With DFT (r2SCAN), we obtain for ordered Hf0.5Ti0.5Ni in R-3m a reflectance (450 nm) of 42 %, a reflectance (550 nm) of 52 %, a reflectance (633 nm) of 53 % and a reflectance (650 nm) of 52 %.